First-principles data

r²SCAN gives the Y-Hf-Fe compound YHf4Fe5 (space group P4/mmm, tetragonal) a unit-cell volume of 157.0 Å³ and a number of atoms in the cell of 10.

GFN1-xTB (tight binding) gives Pb5SSe4 (space group I4/mmm, tetragonal) a volume of the conventional unit cell (20 atoms) of 508.0 Å³ and a volume per atom of 25.40 Å³.

r²SCAN gives the Ca-Li-In compound Ca10LiIn (space group P-1, triclinic) a cell volume of 465.4 Å³ and a number of formula units Z of 1.

r²SCAN+D4 predicts that 1T-HfTe2 has a unit cell volume of 94.44 Å³ and a number of atoms in the cell of 3.